Calculated properties

1. tetragonal Mg3Ir5B2 [P4/mbm, No. 127]: r2SCAN meta-GGA theoretical density 13.29 g/cc, E_coh per atom 5.80 eV per atom, Fermi-level density of states 0.289 per eV per atom